First-principles data

Q: What does DFT (r2SCAN) give for MgTiNi₄ (F4̄3m, #216)?
A: The conventional cell volume is 296.9 Å³, the number of formula units Z is 4 and the volume per atom is 12.37 Å³.

Q: What does HSE06+D3 give for Ga5Al3Te3Se5 (P3m1)?
A: The volume of the conventional unit cell is 439.3 Å³ and the number of formula units Z is 1.

Task: estimate the DFT (PBE) result for ScAuSi (P6̄m2, #187).
Answer: conventional cell volume 107.5 Å³ and number of formula units Z 2

Q: What does DFT (r2SCAN) give for Pb₂LuSbO₆ (P2₁/c, #14)?
A: The unit-cell volume (20 atoms) is 280.2 Å³.